At the DFT-HSE06 level, MgZn4Te5 [I-4] shows a calculated Eg^dir of 2.42 eV and a calculated energy gap including spin-orbit interaction of 2.11 eV.
According to DFT-r2SCAN, SrIn3 [P63/mmc] has an atomic volume of 28.9 Å^3/atom.
At the DFT-r2SCAN level, a defect pair of a Cu substitutional on Ga and a B substitutional on Ga in zinc-blende gallium(III) arsenide [F4̄3m, #216] shows a complex binding energy (B_Ga[0] + Cu_Ga[0] → (B_Ga-Cu_Ga)[0], > 0 is attractive) of 0.05 eV, a complex binding energy (B_Ga[0] + Cu_Ga[-] → (B_Ga-Cu_Ga)[-], > 0 is attractive) of 0.09 eV and a complex binding energy (B_Ga[0] + Cu_Ga[2-] → (B_Ga-Cu_Ga)[2-], > 0 is attractive) of 0.04 eV.
At the DFT-r2SCAN level, non-crystalline Si₆₉N₁₁H₂₀ (density 2.355 g/cm³) (remark: a learned potential made the glass) shows a dielectric constant κ (static) of 13.261.